r2SCAN gives a V$_{Ca}^{0}$ center in Ca$_{3}$YAu$_{4}$ in Im$\bar{3}$m (32-atom simulation cell) a density of states within about 0.4 eV of the Fermi energy of 0.629 states/eV per atom.
r2SCAN predicts that Sc$_{6}$GeTe$_{3}$Se$_{2}$ in C2/m has an interband contribution to ε$_{2}$ at 0.5 eV of 23, an interband contribution to ε$_{2}$ at 0.75 eV of 6.2, an interband contribution to ε$_{2}$ at 1 eV of 6.5, an interband contribution to ε$_{2}$ at 1.25 eV of 12, an interband contribution to ε$_{2}$ at 1.5 eV of 9.1 and an interband contribution to ε$_{2}$ at 2 eV of 7.4.
SOGGA predicts that V$_{2}$MoSe$_{6}$ in P$\bar{6}$m2 (ε_[11$\bar{2}$0] = +2%, uniaxial) has a magnetic moment of 0.18 μ_B/atom.
PBEsol+DMFT predicts that TaAlCo$_{4}$ in F$\bar{4}$3m (keeping the TaNiCo$_{4}$ lattice) has a max. long-lived d moment (PM state) of 0.255 Bohr magnetons, a largest instantaneous d-shell moment m$_{inst}$ of 1.456 Bohr magnetons and a ratio of the quasiparticle effective mass to the band mass of 1.454.
PBEsol predicts that RbAu$_{3}$S$_{2}$ in P$\bar{3}$m1 (remark: doubtful: two programs disagree under PBEsol) has an electron effective mass m* of 0.38 m_e.
HSE06 + SOC predicts that n-type carriers in Mg$_{2}$Al$_{2}$Te$_{2}$S$_{3}$ in P$\bar{3}$m1 has a maximum power factor per unit relaxation time (PF/τ) at 300 K of 13 ×10¹⁰ W/(m K² s), a maximum power factor per unit relaxation time (PF/τ) at 600 K of 35 ×10¹⁰ W/(m K² s) and a maximum power factor per unit relaxation time (PF/τ) at 900 K of 63 ×10¹⁰ W/(m K² s).
r2SCAN gives L12 CrPt$_{3}$ a logarithmic volume derivative of the magnetic moment of 0.71 and a bulk modulus of elasticity of 236 GPa.
r2SCAN gives LaYMo$_{2}$C$_{3}$ in Cm a calculated energy gap of 0.00 eV.
r2SCAN gives Be31InPTe31 in P1 a formation energy from the elements of -0.45 eV/atom.
r2SCAN+rVV10 with HSE06 band edges predicts that Fm-3m K2Se(111) on P-4m2 Ga2AsP(100) [zincblende (110)], fit 3 has a VBO (K$_{2}$Se − Ga$_{2}$AsP) of 0.184 eV and a CBO (K$_{2}$Se − Ga$_{2}$AsP) of 1.38 eV.
r2SCAN+rVV10 shifted to the HSE06 gap gives ordered Rb$_{0.5}$Na$_{1.5}$Ga$_{2}$Se$_{3}$ in C2/m a n (E ∥ b, λ = 589 nm) of 2.60, an index of refraction along a at a wavelength of 589 nm of 2.65 and an index of refraction at 589 nm for light polarized perpendicular to the ab-plane of 2.70.
r2SCAN gives PbNbS$_{2}$ in P6$_{3}$/mmc a plasma frequency of 4.29 eV, a root-mean-square Fermi velocity of 7.54 ×10⁵ m/s, a resistivity–mean free path product (ρλ) of 24.5 ×10⁻¹⁶ Ω m², a smallest principal plasma frequency of 2.65 eV, a highest plasma frequency ω$_{p}$ in any direction of 4.91 eV and a ρ × λ (best axis) of 19.3 ×10⁻¹⁶ Ω m².
optB86b-vdW predicts that a (100) slab of Rh$_{2}$Ge (≈11-Å-thick layer) has a density of states within about 0.2 eV of the Fermi energy of 0.881 states/eV per atom.
r2SCAN predicts that PdGeTe in Pca2$_{1}$ has an elastic modulus c$_{44}$ of 33.4 GPa, an elastic modulus c$_{55}$ of 43.0 GPa and an elastic modulus c$_{66}$ of 33.3 GPa.
r2SCAN+rVV10 gives Sr$_{2}$Au$_{4}$GeSb$_{3}$ in P$\bar{4}$m2 a 4d-projected local density of states at the Fermi level per eV per strontium atom of 0.24, a 5d-projected local density of states at the Fermi level per eV per gold atom of 0.12, a 4s-projected local density of states at the Fermi level per eV per germanium atom of 0.034, a 4p-projected local density of states at the Fermi level per eV per germanium atom of 0.51, a 5s-projected local density of states at the Fermi level per eV per antimony atom of 0.025 and a 5p-projected local density of states at the Fermi level per eV per antimony atom of 0.41.
r2SCAN+U gives Sr$_{2}$Cu$_{2}$FeAlO$_{7}$ in Ima2 a formation energy from the elements of -2.17 eV/atom.
r2SCAN gives the L12 TaRh$_{3}$(211) surface a work function Φ of 4.49 eV.
r2SCAN predicts that glassy Zr$_{70}$Si$_{16}$Ta$_{14}$ (remark: a learned potential made the glass) has a harmonic specific heat at 100 K of 0.178 J/(g K), a harmonic specific heat at 150 K of 0.216 J/(g K), a harmonic specific heat at 200 K of 0.235 J/(g K), a harmonic specific heat at 250 K of 0.245 J/(g K), a harmonic specific heat at 300 K of 0.251 J/(g K) and a harmonic specific heat at 400 K of 0.258 J/(g K).
PBEsol predicts that Mg$_{3}$TaPd$_{4}$ in P4/mmm (keeping the Mg$_{3}$HfPd$_{4}$ lattice) has a density of states within about 0.2 eV of the Fermi energy of 0.586 states/eV per atom.
r2SCAN gives the CaNiIn$_{2}$(001) surface in Cmcm (In-terminated, with CaNi beneath) a surface energy σ of 1.17 J m-2.
HSE06 + SOC gives p-type transport in Sc$_{2}$TeSe$_{2}$ in Immm a maximum power factor per unit relaxation time (PF/τ) at 300 K of 7.3 ×10¹⁰ W/(m K² s), a maximum power factor per unit relaxation time (PF/τ) at 600 K of 20 ×10¹⁰ W/(m K² s) and a maximum power factor per unit relaxation time (PF/τ) at 900 K of 34 ×10¹⁰ W/(m K² s).
r2SCAN+U predicts that BaCaVO(PO$_{4}$)$_{2}$ in P2$_{1}$/c (300 K) has a median MFP of heat-carrying phonons of 13 nm, a median group velocity of heat-carrying phonons of 2.6 km/s and a median relaxation time of heat-carrying phonons of 4.7 ps.
r2SCAN+rVV10 predicts that the CdI2-type MgI$_{2}$(0001) surface in P$\bar{3}$m1 has a surface ionization potential (IP) of 6.72 eV.
HSE06+D3(BJ) predicts that Bi$_{3}$Sb$_{9}$Se$_{10}$Cl$_{2}$Te$_{6}$ in P1 (dopant pair: middle) has a calculated max. energy gap near E$_{F}$ of 0.614 eV and a calculated E$_{gap}$ (HOMO-LUMO) of 0.000 eV.